Simulation summary

Ba₂Ag₃Sn₅ [P-4m2] / DFT (r2SCAN) / L* (CIELAB colour): 82 / CIELAB a* (+ red, − green): 1 / b* value: 1 / C*ab: 1
ZrMnSi [P-62m], double counting: fixed, bands: pbesol, kelvin: 600 / PBEsol+DMFT at 600 K with a fixed double counting, paramagnetic / energy gap from paramagnetic DMFT: 0.0 eV / maximum persistent local magnetic moment along one axis in the paramagnetic state (DMFT): 2.17 μ_B / largest DMFT instantaneous on-site magnetic moment (z component): 2.81 μ_B
MoNb4N5 [P-6m2] / DFT (PBEsol) / second-order elastic constant C33: 790.8 GPa / second-order elastic constant C44: 205.8 GPa / Poisson's ratio (Hill): 0.232 / longitudinal sound velocity vl (polycrystalline): 8.730 km s⁻¹ / aggregate shear-wave velocity VS: 5.156 km s⁻¹ / elastic Debye temperature θD: 776.6 K
Al₄Ti₃SnTa₂Nb₂O₂₄ [Pm] / Meep, on r2SCAN with the gap of HSE06 / extinction ratio of the wire-grid polariser at a wavelength of 193 nm: 54.2 dB / wire-grid transmittance T at λ = 193 nm: 28 %
monoclinic TiS₃(101) deposited on rhombohedral CdCN₂(01-12) / r2SCAN+rVV10 / work of separation: 0.40 J/m2 / shortest nearest-neighbor distance across the interface: 2.81 Å / interface dipole: -0.24 eV
Na₃Cr₃GeO₈ [R-3m] / r2SCAN+U / energy above the convex hull: 0.0 meV/atom / calculated density: 4.36 g/cm3
CsKO₂ [C2/c] / DFT (PBEsol) / bulk elastic modulus: 28 GPa
Ba3Sr3Pb2SbGe3 [C2], +2% biaxial strain in the (010) plane, other dimensions held / DFT (PBEsol) / density of states N(E) averaged over approximately EF ± 0.4 eV: 0.558 states/eV per atom / E_strain: 6.792 meV/atom / mean in-plane stress (negative in compression): 1.531 GPa
Mn2B [I4/mcm], +3% uniaxial strain along [100], other dimensions held / PET-OMAD-S (machine-learned potential) / E_strain: 11.48 meV/atom / uniaxial stress (tension positive): 13.99 GPa
LaAlSe₂ [Pm] / DFT (r2SCAN) / bulk elastic modulus: 61 GPa
K₃CrRh₂Se₆ [C2/m] / DFT (r2SCAN) / mean K Bader volume: 20.8 Å3 / mean Cr Bader volume: 11.2 Å3 / mean Rh Bader volume: 16.2 Å3 / mean Se Bader volume: 28.5 Å3
CaSbO₂I [Cmcm] / r2SCANh / mean atomic volume: 20.5 A^3/atom
Mg₂ZnSe₂S [Cmc2₁] / DFT (r2SCAN) / E(VB) − E(VB−1): 0.00 eV
RhAs3 [Im-3] / DFT (PBEsol) / bulk elastic modulus: 132 GPa [measured: bulk modulus 130 GPa (skutterudite)]
YIrO4 [P21/c] / DFT (r2SCAN) / splitting between the top valence band and the next same-spin band: 0.00 eV
Y₂ScIr₄Ga₃ [P-4m2] / DFT (r2SCAN) / worst-axis ρ0λ: 20.4 ×10⁻¹⁶ Ω m²
Fe3Cr2Sb(PO4)6 [P1] / r2SCAN+U / magnitude of ms(Fe) with SOC: 4.00 μ_B / magnitude of ms(Cr) with SOC: 3.21 μ_B / total spin magnetic moment with spin-orbit coupling: 5.00 μB per formula unit
Cu₃MgScSe₄ [P-43m] / DFT (r2SCAN) (remark: signs depend on the cell's orientation) / electro-optical coefficient r41: 0.60 pm/V
monolayer SnO/TiSe₂ interface / r2SCAN+rVV10 with HSE06 band edges (remark: this method failed a lab check: a barrier's change between two contacts, against spectra) / electron barrier height: 2.988 eV / hole barrier height: 1.00 eV
Ca5Ga4Al [P4/mmm] / DFT (r2SCAN) / number of 4s electrons per gallium atom in filled states: 1.6 / normalized first moment of the occupied Ga 4s projected density of states about EF: -5.87 eV / number of 4p electrons per gallium atom in filled states: 2.7 / normalized first moment of the occupied Ga 4p projected density of states about EF: -1.47 eV / number of 3p electrons per aluminum atom in filled states: 2.7 / normalized first moment of the occupied Al 3p projected density of states about EF: -1.52 eV
NbV₂O₆ [P1] / r2SCAN+U and HSE06 (remark: signs depend on the cell's orientation) / piezoelectric coefficient e11: -2.67 C/m2 / piezoelectric coefficient e12: -0.70 C/m2 / piezoelectric coefficient e13: -0.54 C/m2 / piezoelectric coefficient e14: -0.32 C/m2 / piezoelectric coefficient e15: -0.39 C/m2 / piezoelectric coefficient e16: -0.16 C/m2
quartz-type GaAsO₄, gallium-on-arsenic antisite defect, at the chemical potential limit most favorable to the defect / r2SCAN with HSE06 band edges / defect formation energy at the valence band maximum (q = +1): 3.34 eV / defect formation energy at the valence band maximum (q = -1): 7.19 eV / defect formation energy at the valence band maximum (q = -2): 10.44 eV
CePuBr₆ [C2/m] / r2SCAN+rVV10 / magnitude of ms(Ce) with SOC: 1.01 μ_B / magnitude of ms(Pu) with SOC: 4.63 μ_B / total spin magnetic moment with spin-orbit coupling: 5.85 μB per formula unit
Hf₂Ga₃ [Fdd2], (111)-oriented surface, Hf-terminated, with Ga beneath / DFT (r2SCAN) / WF: 4.00 eV
Sc₆WO₁₂ [R-3] / DFT (r2SCAN) / lowest zone-center optical phonon frequency (negative if imaginary): 135.2 1/cm / mean electronic dielectric constant ε∞: 4.815 / long-wavelength refractive index n∞ averaged over polarisation directions: 2.194 / birefringence (ne − no): -0.051
Y₃NiAl₃Ge₂ [P-62m], (10-10)-oriented surface, 11.9 Å thick film / DFT (PBEsol) / WF: 3.11 eV
La3AlCrS7 [P21] / r2SCAN and PBEsol+U (remark: signs depend on the cell's orientation) / piezoelectric coefficient e34: 0.11 C/m2 / piezoelectric coefficient e36: -0.06 C/m2
Ag11V6O26 [P-1] / r2SCAN+U / bulk elastic modulus: 64 GPa
C₁₁H₁₆Cl₂CuN₄ [P-1] / r2SCAN+rVV10 / number of 2p electrons per carbon atom in filled states: 2.8 / VBM-referenced center of mass of the occupied C 2p partial DOS: -4.65 eV / number of 3p electrons per chlorine atom in filled states: 5.6 / VBM-referenced center of mass of the occupied Cl 3p partial DOS: -1.89 eV
Zr₁₁TiGe₂N₄Te₂ [Pmm2] / DFT (r2SCAN) / weighted surface energy γ̄ (Wulff shape): 1.38 J/m2 / fraction of the Wulff shape covered by the predominant {hkl} family: 31 % / Wulff shape flatness: 1.6 / equilibrium crystal shape (ECS) elongation: 1.23 / sphericity of the equilibrium crystal shape: 0.89 / formation energy ΔEf for a 5 nm crystallite: -1.040 eV atom⁻¹
Ru₅Pt [Amm2] / DFT (r2SCAN) / energy width ΔE of the hyperbolic window: 0.00 eV / mean ε2 over 800–2500 nm (interband only, no Drude term): 86
Ru₂NbSn [I4/mmm] / DFT (r2SCAN) / density of states at the Fermi level with spin-orbit coupling: 0.42 per eV per atom